Simulation summary

When Ba2La4Sb3N2 in I4/mmm, No. 139 is calculated with r2SCAN+rVV10, the E_hull is 59 meV per atom, the cohesive energy per atom is 5.00 eV per atom, the DOS at the Fermi level is 0.28 per eV per atom, the bare Sommerfeld coefficient is 7.2 mJ/(mol K²), the D_calc is 5.96 g/cm3 and the spin-orbit-corrected formation energy per atom is -1.423 eV per atom.

We ran DFT-r2SCAN on ZrCuP in I4/mmm, No. 139 and found that its E_hull is 97 meV per atom, its cohesive energy per atom is 5.26 eV per atom, its DOS at the Fermi level is 0.37 per eV per atom, its bare Sommerfeld coefficient is 2.58 mJ/(mol K²) and its D_calc is 6.81 g/cm3.

When GdAsS in Pnma, No. 62 is calculated with DFT-r2SCAN, the E_hull is 0.0 meV per atom, the cohesive energy per atom is 5.06 eV per atom, the DOS at the Fermi level is 0.002 per eV per atom, the bare Sommerfeld coefficient is 0.012 mJ/(mol K²) and the D_calc is 6.85 g/cm3.

We ran DFT-r2SCAN on Sc2RhCuIn4 in Amm2, No. 38 and found that its E_hull is 43 meV per atom, its cohesive energy per atom is 3.86 eV per atom, its DOS at the Fermi level is 0.41 per eV per atom, its bare Sommerfeld coefficient is 7.76 mJ/(mol K²) and its D_calc is 7.47 g/cm3.

We ran DFT-r2SCAN on Ca2Co2AlC in Immm, No. 71 and found that its E_hull is 97 meV per atom, its cohesive energy per atom is 4.30 eV per atom, its DOS at the Fermi level is 0.49 per eV per atom, its bare Sommerfeld coefficient is 6.96 mJ/(mol K²) and its D_calc is 3.64 g/cm3.

We ran DFT-r2SCAN on Mg3Pd2PtZn3 in P-62m, No. 189 and found that its E_hull is 101 meV per atom, its cohesive energy per atom is 3.10 eV per atom, its DOS at the Fermi level is 0.35 per eV per atom, its bare Sommerfeld coefficient is 7.38 mJ/(mol K²), its D_calc is 8.04 g/cm3 and its spin-orbit-corrected formation energy per atom is -0.489 eV per atom.

We ran DFT-r2SCAN on V5Au in Cmmm, No. 65 and found that its E_hull is 30 meV per atom, its cohesive energy per atom is 4.52 eV per atom, its DOS at the Fermi level is 0.78 per eV per atom, its bare Sommerfeld coefficient is 11.10 mJ/(mol K²), its D_calc is 8.89 g/cm3 and its spin-orbit-corrected formation energy per atom is -0.079 eV per atom.

We ran r2SCAN+rVV10 on LaY4Se6 in Cmcm, No. 63 and found that its E_hull is 14 meV per atom, its cohesive energy per atom is 5.62 eV per atom, its DOS at the Fermi level is 0.33 per eV per atom, its bare Sommerfeld coefficient is 8.6 mJ/(mol K²) and its D_calc is 5.75 g/cm3.

We ran DFT-r2SCAN on Rh2CrGa in P4/mmm, No. 123 and found that its E_hull is 9 meV per atom, its cohesive energy per atom is 4.78 eV per atom, its DOS at the Fermi level is 0.54 per eV per atom, its bare Sommerfeld coefficient is 5.12 mJ/(mol K²) and its D_calc is 9.95 g/cm3.

When Na2ScPaTe4 in P2/m, No. 10 is calculated with r2SCAN+rVV10, the E_hull is 23 meV per atom, the cohesive energy per atom is 4.14 eV per atom, the DOS at the Fermi level is 0.32 per eV per atom, the bare Sommerfeld coefficient is 6.00 mJ/(mol K²), the D_calc is 5.75 g/cm3 and the spin-orbit-corrected formation energy per atom is -1.214 eV per atom.

When Cs2RbAg2F7 in I4/mmm, No. 139 is calculated with DFT-r2SCAN, the E_hull is 8 meV per atom, the cohesive energy per atom is 3.38 eV per atom, the DOS at the Fermi level is 0.21 per eV per atom, the bare Sommerfeld coefficient is 6.0 mJ/(mol K²) and the D_calc is 5.16 g/cm3.

We ran DFT-r2SCAN on La2PdCuGe4 in Amm2 and found that its E_hull is 0.0 meV per atom, its cohesive energy per atom is 4.71 eV per atom, its DOS at the Fermi level is 0.34 per eV per atom, its bare Sommerfeld coefficient is 6.32 mJ/(mol K²) and its D_calc is 7.42 g/cm3.

We ran DFT-r2SCAN on Sc2TiPd5 in Pbam, No. 55 and found that its E_hull is 7 meV per atom, its cohesive energy per atom is 4.97 eV per atom, its DOS at the Fermi level is 0.65 per eV per atom, its bare Sommerfeld coefficient is 12.32 mJ/(mol K²) and its D_calc is 8.57 g/cm3.

When LaMg5Sb4 in P-3m1, No. 164 is calculated with r2SCAN+rVV10, the E_hull is 2 meV per atom, the cohesive energy per atom is 3.12 eV per atom, the DOS at the Fermi level is 0.25 per eV per atom, the bare Sommerfeld coefficient is 5.8 mJ/(mol K²), the D_calc is 4.53 g/cm3 and the spin-orbit-corrected formation energy per atom is -0.671 eV per atom.

We ran DFT-r2SCAN on Rh2PdAl8 in P-1, No. 2 and found that its E_hull is 101 meV per atom, its cohesive energy per atom is 4.57 eV per atom, its DOS at the Fermi level is 0.31 per eV per atom, its bare Sommerfeld coefficient is 8.0 mJ/(mol K²) and its D_calc is 5.28 g/cm3.

We ran r2SCAN+rVV10 on KRhNpSe3 in P2_1/m, No. 11 and found that its E_hull is 117 meV per atom, its cohesive energy per atom is 4.53 eV per atom, its DOS at the Fermi level is 0.34 per eV per atom, its bare Sommerfeld coefficient is 4.74 mJ/(mol K²), its D_calc is 6.17 g/cm3 and its spin-orbit-corrected formation energy per atom is -1.215 eV per atom.

We ran DFT-r2SCAN on FeNi5P in P4/mmm, No. 123 and found that its E_hull is 10 meV per atom, its cohesive energy per atom is 4.77 eV per atom, its DOS at the Fermi level is 0.24 per eV per atom, its bare Sommerfeld coefficient is 3.99 mJ/(mol K²) and its D_calc is 8.05 g/cm3.

We ran DFT-r2SCAN on Ce3Ni2Si4 in C2/m and found that its E_hull is 4 meV per atom, its cohesive energy per atom is 5.24 eV per atom, its DOS at the Fermi level is 1.14 per eV per atom, its bare Sommerfeld coefficient is 24.21 mJ/(mol K²) and its D_calc is 6.10 g/cm3.

We ran DFT-r2SCAN on NiPdCu6 in P4/mmm, No. 123 and found that its E_hull is 23 meV per atom, its cohesive energy per atom is 4.04 eV per atom, its DOS at the Fermi level is 0.43 per eV per atom, its bare Sommerfeld coefficient is 8.16 mJ/(mol K²) and its D_calc is 9.64 g/cm3.

When Ag4SnSb in P4/mmm, No. 123 is calculated with DFT-r2SCAN, the E_hull is 112 meV per atom, the cohesive energy per atom is 2.77 eV per atom, the DOS at the Fermi level is 0.39 per eV per atom, the bare Sommerfeld coefficient is 5.46 mJ/(mol K²), the D_calc is 9.13 g/cm3 and the spin-orbit-corrected formation energy per atom is 0.108 eV per atom.

We ran DFT-r2SCAN on Y4ZnSb in F-43m, No. 216 and found that its E_hull is 80 meV per atom, its cohesive energy per atom is 3.96 eV per atom, its DOS at the Fermi level is 0.68 per eV per atom, its bare Sommerfeld coefficient is 9.60 mJ/(mol K²), its D_calc is 5.36 g/cm3 and its spin-orbit-corrected formation energy per atom is -0.548 eV per atom.

We ran r2SCAN+rVV10 on AcAu2Br8 in I422, No. 97 and found that its E_hull is 65 meV per atom, its cohesive energy per atom is 3.03 eV per atom, its DOS at the Fermi level is 0.39 per eV per atom, its bare Sommerfeld coefficient is 10.1 mJ/(mol K²), its D_calc is 6.05 g/cm3 and its spin-orbit-corrected formation energy per atom is -0.905 eV per atom.

We ran DFT-r2SCAN on SrYMgIn in F-43m, No. 216 and found that its E_hull is 89 meV per atom, its cohesive energy per atom is 2.82 eV per atom, its DOS at the Fermi level is 0.54 per eV per atom, its bare Sommerfeld coefficient is 5.08 mJ/(mol K²) and its D_calc is 4.36 g/cm3.

We ran DFT-r2SCAN on NiPt2Te4 in C2/m, No. 12 and found that its E_hull is 104 meV per atom, its cohesive energy per atom is 3.85 eV per atom, its DOS at the Fermi level is 0.45 per eV per atom, its bare Sommerfeld coefficient is 7.42 mJ/(mol K²), its D_calc is 10.12 g/cm3 and its spin-orbit-corrected formation energy per atom is -0.235 eV per atom.

We ran DFT-r2SCAN on CeCuSb2 in P4/nmm and found that its E_hull is 0.0 meV per atom, its cohesive energy per atom is 4.02 eV per atom, its DOS at the Fermi level is 0.48 per eV per atom, its bare Sommerfeld coefficient is 4.52 mJ/(mol K²), its D_calc is 7.65 g/cm3 and its spin-orbit-corrected formation energy per atom is -0.779 eV per atom.

We ran DFT-r2SCAN on SrSc2Pt2 in I4/mmm and found that its E_hull is 0.0 meV per atom, its cohesive energy per atom is 5.31 eV per atom, its DOS at the Fermi level is 0.56 per eV per atom, its bare Sommerfeld coefficient is 6.55 mJ/(mol K²), its D_calc is 8.09 g/cm3 and its spin-orbit-corrected formation energy per atom is -1.059 eV per atom.

We ran DFT-r2SCAN on HfNbCu in P4/nmm, No. 129 and found that its E_hull is 21 meV per atom, its cohesive energy per atom is 5.66 eV per atom, its DOS at the Fermi level is 0.77 per eV per atom, its bare Sommerfeld coefficient is 5.46 mJ/(mol K²), its D_calc is 10.82 g/cm3 and its spin-orbit-corrected formation energy per atom is -0.100 eV per atom.

We ran DFT-r2SCAN on K2NpHfS4 in P2/m, No. 10 and found that its E_hull is 51 meV per atom, its cohesive energy per atom is 4.83 eV per atom, its DOS at the Fermi level is 0.34 per eV per atom, its bare Sommerfeld coefficient is 6.40 mJ/(mol K²), its D_calc is 5.25 g/cm3 and its spin-orbit-corrected formation energy per atom is -1.758 eV per atom.

When Li4Cu3MnO8 in R-3m is calculated with r2SCAN+U, the E_hull is 50 meV per atom, the DOS at the Fermi level is 0.29 per eV per atom, the bare Sommerfeld coefficient is 11.0 mJ/(mol K²) and the D_calc is 4.84 g/cm3.

We ran DFT-r2SCAN on Ca7Ni4Sn13 in P4/m, No. 83 and found that its E_hull is 1 meV per atom, its cohesive energy per atom is 3.67 eV per atom, its DOS at the Fermi level is 0.42 per eV per atom, its bare Sommerfeld coefficient is 24.0 mJ/(mol K²), its D_calc is 5.93 g/cm3 and its spin-orbit-corrected formation energy per atom is -0.522 eV per atom.

When Sc3CS2 in Immm, No. 71 is calculated with DFT-r2SCAN, the E_hull is 36 meV per atom, the cohesive energy per atom is 6.01 eV per atom, the DOS at the Fermi level is 0.28 per eV per atom, the bare Sommerfeld coefficient is 3.96 mJ/(mol K²) and the D_calc is 3.63 g/cm3.

We ran DFT-r2SCAN on SrLa(AsO4)2 in I-4, No. 82 and found that its E_hull is 103 meV per atom, its cohesive energy per atom is 5.10 eV per atom, its DOS at the Fermi level is 0.63 per eV per atom, its bare Sommerfeld coefficient is 17.8 mJ/(mol K²) and its D_calc is 5.13 g/cm3.